{"compound": "defect chalcopyrite mercury gallium telluride", "system": "p-type conduction", "method": "r²SCAN + spin-orbit coupling", "remark": "The undoped crystal's own electrons and holes change the coefficient by 10 μV/K or more up to 10¹⁸ per cm³ at 900 K, and the second set's often at heavier doping and lower temperature too. Those values hang on the gap, and on giving electrons and holes the same relaxation time. r2SCAN usually makes a gap too narrow. HSE06 gives these bands a gap of 1.25 eV", "Seebeck coefficient at 600 K (doping 1e+18 per cm³) [μV/K]": 515, "Seebeck coefficient at 600 K (doping 1e+19 per cm³) [μV/K]": 327, "Seebeck coefficient at 600 K (doping 1e+20 per cm³) [μV/K]": 181, "Seebeck coefficient at 600 K (doping 1e+21 per cm³) [μV/K]": 73}
{"compound": "Bi₃In₅S₁₂", "space_group": "C2/m", "system": "p-type conduction", "method": "r²SCAN + spin-orbit coupling", "Seebeck coefficient at 600 K (doping 1e+18 per cm³) [μV/K]": 687, "Seebeck coefficient at 600 K (doping 1e+19 per cm³) [μV/K]": 489, "Seebeck coefficient at 600 K (doping 1e+20 per cm³) [μV/K]": 291, "Seebeck coefficient at 600 K (doping 1e+21 per cm³) [μV/K]": 102}
{"compound": "Na₂CuP", "space_group": "Cmcm", "system": "CB electrons", "method": "HSE06 + spin-orbit coupling", "Seebeck coefficient at 600 K (doping 1e+18 per cm³) [μV/K]": -506, "Seebeck coefficient at 600 K (doping 1e+19 per cm³) [μV/K]": -313, "Seebeck coefficient at 600 K (doping 1e+20 per cm³) [μV/K]": -157, "Seebeck coefficient at 600 K (doping 1e+21 per cm³) [μV/K]": -61}
{"compound": "KAlF₄ (potassium tetrafluoroaluminate)", "space_group": "P4/mmm", "system": "p-type conduction", "method": "r²SCAN + spin-orbit coupling", "remark": "The holes are so heavy that they may hop rather than move in bands, which the calculation assumes", "Seebeck coefficient at 600 K (doping 1e+18 per cm³) [μV/K]": 887, "Seebeck coefficient at 600 K (doping 1e+19 per cm³) [μV/K]": 689, "Seebeck coefficient at 600 K (doping 1e+20 per cm³) [μV/K]": 490, "Seebeck coefficient at 600 K (doping 1e+21 per cm³) [μV/K]": 293}
{"compound": "K₂SnAs₂S₆", "space_group": "P3̄", "system": "p-type conduction", "method": "r²SCAN + spin-orbit coupling", "Seebeck coefficient at 600 K (doping 1e+18 per cm³) [μV/K]": 766, "Seebeck coefficient at 600 K (doping 1e+19 per cm³) [μV/K]": 567, "Seebeck coefficient at 600 K (doping 1e+20 per cm³) [μV/K]": 369, "Seebeck coefficient at 600 K (doping 1e+21 per cm³) [μV/K]": 170}
{"compound": "Rb₃Sb₂Br₉", "space_group": "P3̄m1", "system": "p-type conduction", "method": "HSE06 + spin-orbit coupling", "Seebeck coefficient at 600 K (doping 1e+18 per cm³) [μV/K]": 599, "Seebeck coefficient at 600 K (doping 1e+19 per cm³) [μV/K]": 401, "Seebeck coefficient at 600 K (doping 1e+20 per cm³) [μV/K]": 205, "Seebeck coefficient at 600 K (doping 1e+21 per cm³) [μV/K]": 44}
{"compound": "AuScSnTe₃", "space_group": "P2₁/m", "system": "CB electrons", "method": "HSE06 + spin-orbit coupling", "Seebeck coefficient at 600 K (doping 1e+18 per cm³) [μV/K]": -361, "Seebeck coefficient at 600 K (doping 1e+19 per cm³) [μV/K]": -409, "Seebeck coefficient at 600 K (doping 1e+20 per cm³) [μV/K]": -231, "Seebeck coefficient at 600 K (doping 1e+21 per cm³) [μV/K]": -91}
{"compound": "SrTaSbO₆", "space_group": "P3̄1c", "system": "p-type conduction", "method": "r²SCAN + spin-orbit coupling", "remark": "The holes are so heavy that they may hop rather than move in bands, which the calculation assumes", "Seebeck coefficient at 600 K (doping 1e+18 per cm³) [μV/K]": 847, "Seebeck coefficient at 600 K (doping 1e+19 per cm³) [μV/K]": 648, "Seebeck coefficient at 600 K (doping 1e+20 per cm³) [μV/K]": 450, "Seebeck coefficient at 600 K (doping 1e+21 per cm³) [μV/K]": 253}
{"compound": "Li₃SbO₄ (lithium orthoantimonate)", "space_group": "P2/c", "system": "CB electrons", "method": "r²SCAN + spin-orbit coupling", "Seebeck coefficient at 600 K (doping 1e+18 per cm³) [μV/K]": -516, "Seebeck coefficient at 600 K (doping 1e+19 per cm³) [μV/K]": -320, "Seebeck coefficient at 600 K (doping 1e+20 per cm³) [μV/K]": -142, "Seebeck coefficient at 600 K (doping 1e+21 per cm³) [μV/K]": -39}
{"compound": "BaAl₂P₂", "space_group": "P2₁/c", "system": "CB electrons", "method": "HSE06 + spin-orbit coupling", "Seebeck coefficient at 600 K (doping 1e+18 per cm³) [μV/K]": -652, "Seebeck coefficient at 600 K (doping 1e+19 per cm³) [μV/K]": -454, "Seebeck coefficient at 600 K (doping 1e+20 per cm³) [μV/K]": -263, "Seebeck coefficient at 600 K (doping 1e+21 per cm³) [μV/K]": -107}
{"compound": "ThSe₃ (thorium triselenide)", "space_group": "P2₁/m", "system": "p-type conduction", "method": "r²SCAN + spin-orbit coupling", "remark": "The undoped crystal's own electrons and holes change the coefficient by 10 μV/K or more up to 10¹⁸ per cm³ at 900 K, and the second set's often at heavier doping and lower temperature too. Those values hang on the gap, and on giving electrons and holes the same relaxation time. r2SCAN usually makes a gap too narrow. HSE06 gives these bands a gap of 2.04 eV", "Seebeck coefficient at 600 K (doping 1e+18 per cm³) [μV/K]": 738, "Seebeck coefficient at 600 K (doping 1e+19 per cm³) [μV/K]": 540, "Seebeck coefficient at 600 K (doping 1e+20 per cm³) [μV/K]": 342, "Seebeck coefficient at 600 K (doping 1e+21 per cm³) [μV/K]": 154}
{"compound": "PbSnTe₂", "space_group": "R3̄m", "system": "CB electrons", "method": "HSE06 + spin-orbit coupling", "Seebeck coefficient at 600 K (doping 1e+18 per cm³) [μV/K]": -29, "Seebeck coefficient at 600 K (doping 1e+19 per cm³) [μV/K]": -161, "Seebeck coefficient at 600 K (doping 1e+20 per cm³) [μV/K]": -107}